{"compound": "ThSe2Cl2", "space_group": "C2/m, #12", "method": "r²SCAN+D3(BJ)", "unit-cell volume [Å³]": 592.0, "number of formula units Z": 4, "volume per atom [Å³]": 29.60}
{"compound": "O3-type sodium chromite", "method": "HSE", "unit-cell volume (hexagonal axes) [Å³]": 121.7, "number of atoms in the cell": 12}
{"compound": "Ti2CH2", "space_group": "P-3m1, #164", "method": "r²SCAN", "unit-cell volume [Å³]": 41.50, "number of atoms in the cell": 5}
{"compound": "URuGe", "space_group": "Pnma, #62", "method": "r²SCAN", "unit-cell volume (12 atoms) [Å³]": 225.6, "volume per atom [Å³]": 18.80}